compound  symmetry  theory  remark  result
chalcopyrite ZnSnP2  -  CHGNet 0.3.0 (machine-learned potential)  -  unit cell volume 371.4 Å³; number of formula units Z 4
Zr-Pd-Au compound ZrPd7Au4  P-1  r²SCAN  -  cell volume V 193.7 Å³; number of atoms in the cell 12; volume per atom 16.14 Å³
BaCu2S2  I4/mmm  r²SCAN  -  unit cell volume 191.1 Å³; number of formula units Z 2
zirconium molybdenum oxide ZrMoO4  I4_1/amd  r2SCAN+U  -  conventional cell volume (Z = 4) 252.7 Å³
Co  Fd-3m  PBE  -  unit cell volume 274.9 Å³; number of atoms in the cell 24
Li2CrOCl5  Cm  HSE06  -  cell volume V 410.7 Å³; number of atoms in the cell 18
ZrTaMoSi6  P2  r²SCAN  -  unit-cell volume (Z = 1) 132.3 Å³
titanium niobium carbide TiNbC2  P4/mmm  PBEsol  -  cell volume 42.00 Å³; number of atoms in the cell 4
Ni(OH)2  Pmn21  HSE06  -  volume of the conventional unit cell 75.00 Å³; number of formula units Z 2
1T-TiTe2  -  revPBE  it relaxed far from the starting structure  cell volume V 125.0 Å³; number of formula units Z 1; volume per atom 41.66 Å³
Ag-Cu-In compound Ag2CuIn  P4/mmm  LDA  -  unit cell volume (4 atoms) 63.13 Å³
Os2O3F7  P2_1/c  r2SCAN+rVV10  -  unit cell volume (Z = 4) 621.6 Å³
MnFeCo4Ni8  Cm  PET-OMat-S (machine-learned potential)  -  volume of the conventional unit cell 304.8 Å³; number of formula units Z 2
ZrVCN  P4/mmm  PBEsol  doubtful  cell volume (Z = 1) 42.77 Å³; volume per atom 10.69 Å³
Ce-Ir-Ga compound CeIrGa  P-62m  r²SCAN  -  cell volume V 175.4 Å³; number of atoms in the cell 9
PbSi7C2  Cm  PET-OMat-S (machine-learned potential)  -  volume of the unit cell (20 atoms) 352.2 Å³